Simulation summary

PET-OMAD-S (machine-learned potential) predicts that cubic HfPdSi (F-43m, cubic) has a Voigt–Reuss–Hill shear modulus of 53.74 GPa, a VRH Young's modulus of 145.8 GPa, an elastic modulus C<sub>11</sub> of 220.1 GPa, an elastic modulus C<sub>12</sub> of 143.4 GPa, an elastic modulus C<sub>44</sub> of 67.37 GPa and a Poisson's ratio (Hill) of 0.356.
optB88-vdW gives Cd6S5Se (P3m1) a calculated lowest direct bandgap of 0.613 eV.
DFT-PBEsol gives trigonal InGaNAs (P3m1, trigonal) a D(E) averaged from about 0.2 eV below to about 0.2 eV above E<sub>F</sub> of 0.336 states/eV per atom.
PBE+D3(BJ) predicts that a sheet of MoSeTe (R3m) (5 layers) has a cleaving energy of 0.69 J/m².